First-principles data

LaLiSb(001) (P4/nmm, #129); RPBE; adsorption energy of atomic carbon at the GGA-RPBE level 3.16 eV